First-principles data

crystal, space group, theory, result
ordered K0.2Na0.8, I4/mmm, DFT-PBE, cell volume V (10 atoms) 461.0 Å³; volume per atom 46.10 Å³
V4CuGe3, I4/mcm, DFT (LDA), cell volume V 411.5 Å³; number of atoms in the cell 32; volume per atom 12.86 Å³
ReTaAs3, Cm, DFT-PBEsol, cell volume V 346.1 Å³; number of formula units Z 4
Mg2Ti3Pt23, P4mm, DFT-r2SCAN, cell volume V (Z = 1) 423.6 Å³